Computed values

crystal	symmetry	method	result
Ga3AlAs2Bi2	Cmm2	PET-OMAD-S (machine-learned potential)	unit-cell volume 431.7 Å³; number of formula units Z 2; volume per atom 26.98 Å³
TiCrAlC	P6₃mc	DFT (PBEsol)	unit-cell volume (8 atoms) 96.36 Å³
Ga2AlP2As	P3m1	GFN1-xTB (tight binding)	unit-cell volume 134.8 Å³; number of atoms in the cell 6; volume per atom 22.46 Å³
Al₂In₄N₄SbP	Cm	MACE-MPA-0 (machine-learned potential)	unit-cell volume (Z = 2) 431.2 Å³
Ir₂Cu₃	R3̄m	MACE-MPA-0 (machine-learned potential)	unit-cell volume (hexagonal axes, 15 atoms) 199.1 Å³
layered perovskite Sr₂RuO₄	-	DFT (r2SCAN)	unit-cell volume (14 atoms) 189.7 Å³
NaMoF₄	P2₁/c	r2SCAN+U	unit-cell volume 336.2 Å³; number of formula units Z 4
K4CdAs2	R-3m	DFT (r2SCAN)	unit-cell volume (hexagonal axes, Z = 3) 807.3 Å³
Rb₄LiSiO₄	I4̄	DFT (PBE)	unit-cell volume (Z = 2) 767.8 Å³
Cs₂Po	Pnma	optB86b-vdW	unit-cell volume 608.0 Å³; number of atoms in the cell 12; volume per atom 50.67 Å³
YAu₈Al₂	C2/m	r2SCAN+D3(BJ)-ATM	unit-cell volume (Z = 2) 396.7 Å³
NbW3S8	P-6m2	GFN1-xTB (tight binding)	unit-cell volume 203.1 Å³; number of formula units Z 1
ZnCdSn₂O₆	R3	DFT (r2SCAN)	unit-cell volume (hexagonal axes) 358.1 Å³; number of atoms in the cell 30; volume per atom 11.94 Å³
cubic Ti₂C	-	DFT (PBE)	unit-cell volume 644.0 Å³; number of atoms in the cell 48
TaNbO5	Pmc21	DFT (PBEsol)	unit-cell volume 242.2 Å³; number of atoms in the cell 14
Ba₂ZnP₂	Ibam	DFT (PBE)	unit-cell volume 576.8 Å³; number of formula units Z 4
Pt₂FePd₅	I4/mmm	hybrid DFT (HSE06)	unit-cell volume 236.0 Å³; number of formula units Z 2
Mg₆OsTe₃₅O₇₈	P1	DFT (r2SCAN)	unit-cell volume 1717 Å³; number of atoms in the cell 120
Zr₃B₄	Immm	hybrid DFT (HSE06)	unit-cell volume 168.1 Å³; number of formula units Z 2
TiH	P6₃/mmc	DFT (r2SCAN)	unit-cell volume 37.04 Å³; number of atoms in the cell 4
K₃MgCuBiO₆	C2	DFT (r2SCAN)	unit-cell volume (Z = 2) 327.0 Å³; volume per atom 13.63 Å³
Fe₂Co₃Ge	P3̄m1	DFT (r2SCAN)	unit-cell volume (6 atoms) 69.63 Å³
In₂PAs	P4̄m2	GFN1-xTB (tight binding)	unit-cell volume 109.0 Å³; number of formula units Z 1
RhPb2	I4/mcm	CHGNet 0.3.0 (machine-learned potential)	unit-cell volume (Z = 4) 278.3 Å³
NbWCN	Pmm2	rev-vdW-DF2	unit-cell volume 43.02 Å³; number of atoms in the cell 4
MnSnVO₆	P2/c	r2SCAN+U+rVV10	unit-cell volume 377.6 Å³; number of atoms in the cell 36; volume per atom 10.49 Å³
HfNiGe	F4̄3m	DFT (PBE)	unit-cell volume 201.1 Å³; number of formula units Z 4
CaTiN₂	Pmmn	r2SCAN+rVV10	unit-cell volume (8 atoms) 105.9 Å³
Ba2Pt3CuSn4	P-4m2	HSEsol	unit-cell volume (Z = 1) 232.7 Å³
Ba₂CaAlGaP₄	Cm	hybrid DFT (HSE06)	unit-cell volume 450.1 Å³; number of formula units Z 2
CaLa₂Co₆	I4₁/amd	DFT (PBE)	unit-cell volume (36 atoms) 582.5 Å³; volume per atom 16.18 Å³
α-Fe	-	revTPSS	unit-cell volume 21.82 Å³; number of atoms in the cell 2